Calculated properties

With PET-MAD-S 1.6 (machine-learned potential), we obtain for CsMgAlP2 in C2/m a conventional cell volume (Z = 4) of 550.1 Å³.
With r2SCAN0, we obtain for Ba7Sr8CaO16 in R-3m a unit cell volume (hexagonal axes) of 1774 Å³ and a number of atoms in the cell of 96.
Calculations on TaIrAl in P-62m with r²SCAN yield a cell volume V (9 atoms) of 139.7 Å³.
With r2SCAN+U, we obtain for V4O3F9 in P1 a cell volume V (32 atoms) of 399.4 Å³.